DFT-r2SCAN predicts that Nb5B3 [Pmc21] has a mass density of 7.90 g/cm3, a formation energy with respect to competing phases of 18 meV per atom, a cohesive energy of 6.99 eV/atom and a Fermi-level density of states of 0.34 per eV per atom.
r2SCAN with HSE06 band edges predicts that the V$_{O}$ defect in orthorhombic Ba$_{3}$Sc(CO$_{3}$)F$_{7}$ [#63] (site 8g at 0.1 0.59 0.25) (remark: further charges may be stable) has a ZPL of the conduction-band-to-defect transition (initial charge state +1) of 4.13 eV, a structural relaxation energy after a defect of charge +1 captures an electron of 2.10 eV, a mean phonon energy of the q → q − 1 electron-capture transition with q = +1 of 99 meV, a lower-bound estimate of the Huang–Rhys parameter S for electron trapping in charge state +1 of 21.2, a classical ΔE$_{b}$ for nonradiative electron capture at charge +1 of 0.49 eV and an E$_{em}$ (radiative e⁻ capture, initial charge +1) of 2.03 eV.